Simulation summary

Ba1 Ca1 Ga3 (Cmcm)
functional: DFT (r2SCAN)
Vzz(Ba): -4.42 ×10²¹ V/m²
asymmetry parameter of the electric field gradient at Ba: 0.60
Ba quadrupolar coupling magnitude: 25.2 MHz
highest nuclear quadrupole resonance frequency of barium: 13.3 MHz
Vzz(Ca): -0.99 ×10²¹ V/m²
asymmetry parameter of the electric field gradient at Ca: 0.76

Nb5 Ti1 (Cmmm)
functional: DFT (r2SCAN)
Vzz(Ti): 0.64 ×10²¹ V/m²
asymmetry parameter of the electric field gradient at Ti: 0.02
Ti quadrupolar coupling magnitude: 3.80 MHz
highest nuclear quadrupole resonance frequency of titanium: 0.814 MHz